First-principles data

HSE06 predicts that Mn2Cm2O7 [Fd-3m] has a computed band gap E_g of 0.8 eV.

PBEsol predicts that ordered Ta₂Ge₀.₅Si₀.₅N [P6̄m2] (same cell size and shape as V₄GeSiN₂) has a computed band gap E_g of 0.0 eV.

TASK predicts that lithium tetrachlorogallate (LiGaCl₄) [I4̄] (pressure: 0.5 GPa) has a computed band gap E_g of 6.6 eV.

HSE06 predicts that Na3Mn2SbO6 [C2/m] has a computed band gap E_g of 2.7 eV.

HSEsol predicts that RuCo₂IrRh₂Al₆ [Pmm2] (ordered Pmm2 structure with 50% unlike-atom pairs) has a computed band gap E_g of 0.0 eV.

LDA predicts that Au₂Al₂C₃ [R3m] has a computed band gap E_g of 0.0 eV.

HSE06 predicts that CsAc(HF2)2F2 [C2/c] has a computed band gap E_g of 8.7 eV.

r2SCAN predicts that silica (SiO₂) [I4₁/amd] has a computed band gap E_g of 7.2 eV. When SiO2 (quartz, P3121) is measured, the band gap is 9.0 eV (approximate).

r2SCAN predicts that the (10-10) surface of Hf3Ir2RhAl3 [P-62m] (18.6 Å film) has a computed band gap E_g of 0.0 eV.

HSE06 predicts that LiMgCrO₄ [Cmcm] has a computed band gap E_g of 2.5 eV.

HSE06 gives the Rh₂Ga₂Ge(101̄0) surface [P3̄m1] (14.3 Å slab) a computed band gap E_g of 0.0 eV.

HSE06 gives LaGd3O4Br4 [Amm2] a computed band gap E_g of 5.5 eV.

HSE06+D3(BJ) predicts that ordered InSi₀.₅Ge₀.₅S₃ [Cm] has a computed band gap E_g of 2.0 eV.

HSE06 gives Tl₃SmBi₂S₆ [C2/m] (remark: 4f levels left out) a computed band gap E_g of 1.5 eV.

LDA predicts that AuAsS [Pca21] has a computed band gap E_g of 0.3 eV.

HSE06+D3 predicts that ordered BeTe₀.₅Se₀.₅ [I4̄2d] has a computed band gap E_g of 2.8 eV.

HSEsol gives indium(I) selenide (In₂Se) [P3̄m1] (biaxial ε_∥ = -0.5%, (112̄0) plane) a computed band gap E_g of 0.0 eV.

HSE06 gives ordered Mg₀.₅Cd₀.₅Te [P3̄m1] (superlattice with 1/1 periodicity) a computed band gap E_g of 0.6 eV.

r2SCAN gives W2Al3Ge [P1] a computed band gap E_g of 0.0 eV.

HSE06 predicts that LiCaLaS₃ [Pnma] has a computed band gap E_g of 2.8 eV.

r2SCAN predicts that Ti2CN [P-3m1] has a computed band gap E_g of 0.0 eV.

M08-SO gives Cs2KInCl4 [Cm] a computed band gap E_g of 5.7 eV.

r2SCAN gives Mg₂AlTaN₄ [Pmn2₁] a computed band gap E_g of 3.9 eV.

r2SCAN+U predicts that Rb₂CeCrO₄ [P3̄m1] has a computed band gap E_g of 0.0 eV.